DFT results

orthorhombic Mn2SnTe4 in Pnma | r2SCAN+rVV10 | computed band gap: 0.00 eV
triclinic K3LuBrCl5 in P1 | hybrid DFT (HSE06) | computed band gap: 6.14 eV